Simulation summary

* TlAlF6 (space group Fm-3m): r2SCAN meta-GGA cell volume V 494.7 Å³, number of atoms in the cell 32
* HfCoGe2 (space group P4/nmm): r2SCAN meta-GGA unit cell volume (Z = 2) 124.9 Å³
* ScNiGe (space group Pnma): r2SCAN meta-GGA unit cell volume (12 atoms) 184.8 Å³, volume per atom 15.40 Å³
* Nb3AlC2N2 (space group P3m1): r2SCAN meta-GGA conventional cell volume 103.9 Å³, number of formula units Z 1, volume per atom 12.99 Å³